Calculated properties

CaBiSe2Br (C2/m)
functional: r²SCAN
unit-cell volume (Z = 4): 614.7 Å³

NiO (R-3m)
functional: r²SCAN
unit-cell volume (hexagonal axes, Z = 3): 54.11 Å³
volume per atom: 9.019 Å³

Ge2CTe6 (C222)
functional: MACE-MPA-0 (machine-learned potential)
unit-cell volume (Z = 2): 742.1 Å³

AcAg2BSeS3 (P1)
functional: HSE06
remark: doubtful
unit-cell volume (Z = 1): 166.9 Å³

ErCu4Ag (F-43m)
functional: r2SCAN+rVV10
unit-cell volume: 343.7 Å³
number of atoms in the cell: 24

UB2O6 (C2)
functional: r2SCAN+rVV10
unit-cell volume (Z = 2): 225.0 Å³

Ba2CdThTe5 (Cmc21)
functional: r2SCAN+rVV10
unit-cell volume: 1325 Å³
number of formula units Z: 4
volume per atom: 36.81 Å³

GaNbO4 (P21212)
functional: PBEsol
unit-cell volume (12 atoms): 128.6 Å³